DFT results

bismuth vanadium oxide (Bi3VO7) (P-1, No. 2) by r2SCAN (on a learned potential's structures, which DFT didn't relax again where its forces were small, with any size correction from that potential's own relaxations) → copper interstitial migration energy along the most favorable pathway 0.526 eV
La2Si2O7 (lanthanum pyrosilicate) (P1, No. 1), La_i defect by HSE06 → ε(3+/2+) − Ev 4.59 eV, Ec − ε(3+/2+) 1.57 eV
NbPd2Pt (I4/mmm) by r2SCAN → average Nb Bader charge 1.57 e, average Pd Bader charge -0.37 e, average Pt Bader charge -0.84 e
MgNi4Ga8 intermetallic (I4/mmm, No. 139) by r2SCAN → bandwidth of hyperbolic dispersion 0.00 eV, mean imaginary part of the interband dielectric function from 800 to 2500 nm 49
Ba2MgSn6 intermetallic (P-3m1, No. 164) by r2SCAN → formation energy from the elements -0.47 eV per atom
WPd4Cu intermetallic (Pmmm, No. 47) by r2SCAN → reflectivity for light of wavelength 450 nm 63 %, reflectivity for light of wavelength 550 nm 63 %, reflectivity for light of wavelength 633 nm 63 %, reflectivity for light of wavelength 650 nm 64 %
iridium platinum silicide (IrPt3Si4) (Pm, No. 6) by r2SCAN → imaginary dielectric function ε2 (interband only) at 3 eV 16, imaginary dielectric function ε2 (interband only) at 5 eV 14
Ge2HfSiO8 (Pmmm, No. 47), at the lattice parameters of Ge2TiSiO8 by PBEsol → hole effective mass (harmonic mean over directions) 1.662 mₑ, VRH shear modulus G 89.32 GPa, aggregate Young's modulus Y (VRH) 244.5 GPa, Voigt-Reuss-Hill Poisson ratio ν_VRH 0.368, polycrystalline longitudinal sound velocity 7.750 km/s, S-wave velocity of the polycrystalline material 3.537 km/s